[r2SCAN] Ag3Al5Y2 (space group Ibam): field gradient Vzz (Y) = 4.15 ×10²¹ V/m², field gradient's asymmetry (Y) = 0.18
[r2SCAN+U] Ba3Cr2WO9 (space group P63/mmc), (10-12) surface, ending in half a plane of Ba over BaO2: outer atoms move out from slab middle (Ba) = -0.06 Å
[PBEsol] N4Pa3Y (space group P4/nmm): bulk modulus = 222 GPa
[r2SCAN] Ti4Sb (space group Imma): log moment slope with log volume = 5.90, hydrostatic bulk modulus = 113 GPa
[r2SCAN+rVV10] BaSr2MnSe4 (space group Cmcm): largest spin moment within a sphere = 4.18 μB
[r2SCAN+rVV10 with HSE06 band edges] AgMg2InSe4 (space group Cm), interstitial H (remark: further charges may be stable): transition level above valence band (+1/-1) = 1.07 eV, transition level below conduction band (+1/-1) = 0.09 eV
[HSE06] stibioclaudetite (AsO3Sb), tellurium substitutional on antimony (Te_Sb): transition level above valence band (+1/-1) = 2.99 eV, transition level below conduction band (+1/-1) = 1.50 eV, transition level above valence band (-1/-3) = 3.59 eV, transition level below conduction band (-1/-3) = 0.91 eV
[r2SCAN] Rh2PdSi3 (space group P212121): density = 8.34 g/cm³, energy above competing phases = 108 meV/atom, cohesive energy = 5.48 eV/atom, states at Fermi level = 0.32 per eV per atom